Zr2TiIn (space group C2/m)
functional: DFT-r2SCAN
energy above hull: 42 meV/atom
cohesive energy: 4.84 eV/atom
states at Fermi level: 0.81 per eV per atom
unenhanced Sommerfeld coefficient: 7.64 mJ/(mol K²)
density: 6.69 g/cm³

NbV2Mo6 (space group P-1)
functional: DFT-r2SCAN
energy above hull: 54 meV/atom
cohesive energy: 5.58 eV/atom
states at Fermi level: 0.54 per eV per atom
unenhanced Sommerfeld coefficient: 11.34 mJ/(mol K²)
density: 9.27 g/cm³

rhombohedral Ba2Cu15Zn2 intermetallic (space group R-3m)
functional: DFT-r2SCAN
energy above hull: 71 meV/atom
cohesive energy: 3.43 eV/atom
states at Fermi level: 0.34 per eV per atom
unenhanced Sommerfeld coefficient: 15.0 mJ/(mol K²)
density: 7.94 g/cm³

monoclinic MgRuZn6 intermetallic (space group C2/m)
functional: DFT-r2SCAN
energy above hull: 79 meV/atom
cohesive energy: 2.20 eV/atom
states at Fermi level: 0.27 per eV per atom
unenhanced Sommerfeld coefficient: 5.04 mJ/(mol K²)
density: 7.52 g/cm³

CaCuAgSi2 (space group I-4m2)
functional: DFT-r2SCAN
energy above hull: 41 meV/atom
cohesive energy: 3.97 eV/atom
states at Fermi level: 0.26 per eV per atom
unenhanced Sommerfeld coefficient: 3.10 mJ/(mol K²)
density: 5.05 g/cm³

orthorhombic MnCoNi14 intermetallic (space group Amm2)
functional: DFT-r2SCAN
energy above hull: 38 meV/atom
cohesive energy: 4.58 eV/atom
states at Fermi level: 1.03 per eV per atom
unenhanced Sommerfeld coefficient: 38.7 mJ/(mol K²)
density: 9.07 g/cm³

monoclinic cesium protactinium plutonium sulfide (Cs2PaPuS4) (space group P2/m)
functional: r2SCAN+rVV10
energy above hull: 9 meV/atom
cohesive energy: 4.90 eV/atom
states at Fermi level: 0.51 per eV per atom
unenhanced Sommerfeld coefficient: 9.60 mJ/(mol K²)
density: 6.12 g/cm³
formation energy with spin-orbit coupling: -1.831 eV/atom

Pd8In2As (space group P4/mmm)
functional: DFT-r2SCAN
energy above hull: 5 meV/atom
cohesive energy: 4.19 eV/atom
states at Fermi level: 0.25 per eV per atom
unenhanced Sommerfeld coefficient: 6.6 mJ/(mol K²)
density: 10.85 g/cm³